DFT results

crystal  symmetry  theory  result
Ba2IrSi  P-3m1  r2SCAN meta-GGA  calculated Eg (with SOC) 0.00 eV
YScPt4Si2  Amm2  r2SCAN meta-GGA  number of 4d electrons per yttrium atom in filled states 2.3; yttrium 4d band centre (filled states only, Fermi level at zero) -3.15 eV; number of 3d electrons per scandium atom in filled states 1.8; scandium 3d band centre (filled states only, Fermi level at zero) -2.48 eV; number of 5d electrons per platinum atom in filled states 9.0; platinum 5d band centre (filled states only, Fermi level at zero) -3.93 eV